Calculated properties

compound & symmetry & method & result \\
\hline
Al$_5$P$_2$As$_2$Bi & #160 & PET-OMat-S (machine-learned potential) & cell volume (hexagonal axes) 720.9 Å³; number of atoms in the cell 30 \\
UFe6Ge6 & P6/mmm & SevenNet-l3i5 (machine-learned potential) & cell volume (Z = 1) 184.7 Å³ \\
TcCd8Hg2MgS12 & P1, no. 1 & r2SCAN+rVV10 & cell volume 595.4 Å³; number of formula units Z 1 \\
Ti$_3$MoGe$_2$ & #10 & HSE12s+SOC & cell volume 91.79 Å³; number of atoms in the cell 6; volume per atom 15.30 Å³ \\